Simulation summary

| crystal | space group | system | method | result |
|---|---|---|---|---|
| SrZrO3 | Cmcm | holes | HSE06+SOC | thermoelectric power (TEP) at room temperature with doping of 1e+18 per cubic centimetre 671 μV/K; thermoelectric power (TEP) at room temperature with doping of 1e+19 per cubic centimetre 473 μV/K; thermoelectric power (TEP) at room temperature with doping of 1e+20 per cubic centimetre 279 μV/K; thermoelectric power (TEP) at room temperature with doping of 1e+21 per cubic centimetre 119 μV/K |
| BaMg2CoH8 | P-3m1 | - | r2SCAN meta-GGA | barium 5d density of states at the Fermi energy per eV per barium atom 0.38; cobalt 3d density of states at the Fermi energy per eV per cobalt atom 0.70; hydrogen 1s density of states at the Fermi energy per eV per hydrogen atom 0.057 |